* Mo3Al (space group Immm): PET-MAD-S 1.6 (machine-learned potential) volume of the unit cell (Z = 2) 123.7 Å³
* MgAu2ZnAl (space group P3m1): PBEsol volume of the unit cell 88.95 Å³, number of formula units Z 1
* CrMn2Ni (space group Fm-3m): MACE-MPA-0 (machine-learned potential) volume of the unit cell 193.6 Å³, number of atoms in the cell 16, volume per atom 12.10 Å³
* Ti4Pd (space group I4/mmm): MACE-MPA-0 (machine-learned potential) volume of the unit cell (Z = 2) 164.9 Å³, volume per atom 16.49 Å³
* YAlP2 (space group P3m1): r²SCAN volume of the unit cell (4 atoms) 102.4 Å³, volume per atom 25.60 Å³
* LaInGa (space group P63/mmc): PBEsol volume of the unit cell (6 atoms) 148.8 Å³
* Ag3Cu2NiSn2 (space group Pm): PET-OMat-S (machine-learned potential) volume of the unit cell (8 atoms) 133.5 Å³, volume per atom 16.69 Å³
* La3ScGa2Te9 (space group P31m): PBE+D3(BJ) volume of the unit cell 536.1 Å³, number of formula units Z 1
* V2Al (space group I4/mmm): r²SCAN volume of the unit cell 84.72 Å³, number of atoms in the cell 6, volume per atom 14.12 Å³
* BaRh3Sn2 (space group P6/mmm): r²SCAN volume of the unit cell 126.4 Å³, number of atoms in the cell 6
* Rb2NaPuBr6 (space group P21/c): r2SCAN+U volume of the unit cell (20 atoms) 718.6 Å³
* Ir2Si (space group P-62m): HSE06 volume of the unit cell (9 atoms) 123.6 Å³
* Na4Sn2Se3STe2 (space group P1): HSE06 volume of the unit cell 411.8 Å³, number of formula units Z 1
* AuCu3-type LaBi3: r²SCAN volume of the unit cell 125.8 Å³, number of atoms in the cell 4, volume per atom 31.45 Å³
* Zr6PdPb2 (space group P-62m): r²SCAN volume of the unit cell (Z = 1) 203.7 Å³
* CrZr3S6 (space group R-3): r²SCAN volume of the unit cell (hexagonal axes, 30 atoms) 615.6 Å³
* LuRh(BO3)2 (space group R-3): r2SCAN+rVV10 volume of the unit cell (hexagonal axes) 301.5 Å³, number of atoms in the cell 30
* MgSn2O5 (space group Cmcm): HSE06 volume of the unit cell (Z = 4) 413.4 Å³
* Ba3SrSSe3 (space group Pmmm): PET-MAD-S 1.6 (machine-learned potential) volume of the unit cell (8 atoms) 273.6 Å³, volume per atom 34.20 Å³
* PtNiSi2 (space group Pmc21): PBE volume of the unit cell 110.1 Å³, number of formula units Z 2
* Au3NbTe4 (space group Imm2): SevenNet-0 (machine-learned potential) volume of the unit cell (32 atoms) 962.0 Å³
* WRu5Si4 (space group P4/mmm): r²SCAN volume of the unit cell 127.9 Å³, number of atoms in the cell 10
* U5ON3 (space group P21/m): r²SCAN volume of the unit cell 269.5 Å³, number of atoms in the cell 18
* TaHfMoRh (space group P4mm): SCAN volume of the unit cell 66.16 Å³, number of atoms in the cell 4